Calculations on monoclinic Cr1 P1 Te3 (C2/m, #12) (-2% biaxial strain in the (001) plane) with DFT (LDA) yield a D(E) averaged from about 0.2 eV below to about 0.2 eV above EF of 0.321 states/eV per atom, a spin polarization near the Fermi level of 9.78 % and a largest local magnetic moment (spin contribution) of 3.237 μ_B.

With DFT-r2SCAN, we obtain for tetragonal La1 P2 Pd2 (I4/mmm, #139) an average QTAIM charge of La of 1.62 e, an average QTAIM charge of Pd of -0.26 e and an average QTAIM charge of P of -0.55 e.

Calculations on recoil-free γ-ray resonance absorption by ruthenium-99 in tetragonal Ga1 Ru1 Sc4 (P4/mmm, #123) with DFT-r2SCAN yield a Ru isomer shift δ (vs. Ru metal) of -0.07 mm/s, a Ru quadrupole interaction eQV_zz of 0.22 mm/s, a ruthenium electric field gradient (Vzz) of 2.78 ×10²¹ V/m² and a η of the EFG at Ru of 0.00.

With DFT-r2SCAN, we obtain for La2Mg15Ag2 (R-3m) a La 5d partial density of states at the Fermi level per eV per La atom of 1.59, a La 4f partial density of states at the Fermi level per eV per La atom of 0.11 and an Ag 4d partial density of states at the Fermi level per eV per Ag atom of 0.028.

With DFT-r2SCAN, we obtain for rhombohedral Ga2 Ni3 Zn2 (R-3m, #166) an unscreened free-carrier plasma energy ħω_p of 5.67 eV, an unscreened plasma energy (minimum over polarisation directions) of 4.61 eV, a first (lowest) plasmon energy of 14.53 eV, a −ε′/ε″ (633 nm) of 0.77, a solar-weighted absorptance of an optically thick sample of 37 % and a luminous transmittance of a 10 nm thick film of 37 %.

Calculations on Fe3Cr2Ti(PO4)6 (P1) with r2SCAN+U yield a C45 of -4.7 GPa, a C46 of 0.6 GPa and a C56 of 7.0 GPa.

Calculations on Na3AuO2 (Ibam) with DFT-HSE06 yield a computed Eg of 2.44 eV.

With DFT-r2SCAN, we obtain for AuSe (C2/c) an Au 5d partial density of states at the Fermi level per eV per Au atom of 0.14 and a Se 4p partial density of states at the Fermi level per eV per Se atom of 0.32.

Calculations on Cs2AuIF8 (Immm) with DFT-r2SCAN yield an energy above the hull (EAH) of 21 meV atom⁻¹, a cohesive energy Ec of 3.10 eV per atom, a density of 5.23 g/cm3 and a SOC-corrected formation energy of -2.025 eV per atom.

With DFT-HSE06, we obtain for monoclinic ordered Na0.5Li0.5KS (C2, #5) a computed Eg (direct) of 3.326 eV and a hole effective mass (harmonic mean over directions) of 1.025 m₀.

Calculations on tetragonal Ag1 Ge1 In1 Se4 (I-4, #82) with Kwant, on bands from HSE06 with spin-orbit coupling yield a J_peak (forward tunnelling) of 2.3 log₁₀ of A/cm², a zero-bias tunneling resistance of -3.8 log₁₀ of Ω cm² and a tunnelling current at a reverse bias of 0.3 V of 4.1 log₁₀ of A/cm².

With DFT-HSE06, we obtain for P on Si's site next to P on Si's site in zinc-blende SiGe (F-43m) (an ordered alloy) (remark: P_Si–P_Si can rearrange into a lower defect; P_Si(+1) can rearrange into a lower defect) a pairing energy (P_Si^• + P_Si^• + e⁻ ⇌ (P_Si-P_Si)^•, > 0 is attractive) of -0.11 eV.

With r2SCAN+rVV10, we obtain for In2HfBr6 (R-3) an electron DOS mass mde of 2.8 m₀, an effective DOS Nc (T = 300 K) of 1.2e+20 cm^-3, an energy offset of the second conduction band from the first of 0.02 eV, a hole eff. mass of 1.2 m₀, a valence band DOS mass of 3.2 m₀ and a valence band effective density of states Nv at 300 K of 1.4e+20 cm^-3.

With DFT-r2SCAN, we obtain for Cs2LiInF6 (P-3m1) (+0.75% shear strain between [11-20] and [0001]) a lowest Γ-point phonon frequency excluding acoustic modes (imaginary reported as negative) of 44.21 cm-1.

With r2SCAN shifted to the HSE06 gap, we obtain for monoclinic Ag1 Hg1 P1 S4 (Pc, #7) a computed excess of the optical onset over the energy gap of 0.43 eV, a photon energy hν at the 10 per micron onset of direct absorption of 3.19 eV, an absorption coefficient at 589 nm from direct transitions of 0.00 per μm and an ideal solar cell efficiency for a 0.5 μm thick absorber with direct absorption only of 4.4 %.

With r2SCAN with HSE06 band edges, we obtain for a Mg_Cu center in monoclinic Cu2 Hf1 S1 Te2 (C2/m, #12) (site 4i at 0.05 0 0.14, in the growth that favours it most) an E_f(q = +1, EF = E_VBM) of 0.67 eV and an E_f(q = 0, EF = E_VBM) of 1.04 eV.

With r2SCAN+rVV10, we obtain for Au(111) on SrO-ended SrTiO3(001) (cubic perovskite structure) (remark: this method failed a lab check: a work of adhesion's change between two substrates) an ideal work of separation (W_sep) of 0.77 J/m², a work of adhesion (capped at twice the metal surface energy) of 0.77 J/m² and a contact angle (CA) of 112 degrees.

Calculations on trigonal ordered In0.5Ga0.25Al0.25P (P3m1, #156) (at 2 GPa) with GAM yield a lowest Γ-point phonon frequency excluding acoustic modes (imaginary reported as negative) of 50.79 cm-1.

With PBEsol+DMFT, we obtain for hexagonal C1 Ni1 V1 (P-62m, #189) a maximum long-time d-shell magnetic moment in the paramagnetic phase of 0.313 μ_B, a max. d-shell μ_inst of 1.823 μ_B and a quasiparticle mass renormalization of 1.353.

Calculations on orthorhombic ordered Co2Ge0.5Si0.5 (Pna21, #33) (double counting: fixed, bands: pbesol, kelvin: 600) with PBEsol+DMFT at 600 K with a fixed double counting yield a relative DMFT spectral weight of the magnetic ions at the poorer gap edge (taken as 0 for no gap or a gap set by a wide band) of 0.00 %.

With DFT-r2SCAN, we obtain for tetragonal Al1 Cu1 Ge1 S4 (I-4, #82) (at 600 K) a lattice heat conductivity of 4.1 W m⁻¹ K⁻¹, a lattice thermal conductivity κ_pure of isotopically pure material of 4.1 W m⁻¹ K⁻¹, a polycrystalline lattice thermal conductivity (100 nm grain size) of 2.4 W m⁻¹ K⁻¹, a lattice thermal diffusivity αL of 2.1 mm²/s, a CV/V of 1.99 MJ/(m³ K) and a heat-capacity-weighted mean anharmonic linewidth relative to frequency (%) of 3.9.

Calculations on ScPt2Pb (Cmcm) with MACE-MPA-0 (machine-learned potential) yield a lowest Γ-point phonon frequency excluding acoustic modes (imaginary reported as negative) of 49.73 cm-1.

With r2SCAN + spin-orbit coupling, we obtain for triclinic C8H10Cu2I3NO2 (P-1, #2) a spin-orbit-induced spin splitting in the valence band of 0.00 meV, an α (VB spin splitting) of 0.00 eV Å, a spin splitting ΔCB of 0.00 meV and a conduction-band spin-splitting coefficient α of 0.00 eV Å.

With PBEsol+SOC, we obtain for rhombohedral Er1 Rb1 Te2 (R-3m, #166) a magnetic moment per atom of 0.66 μB per atom.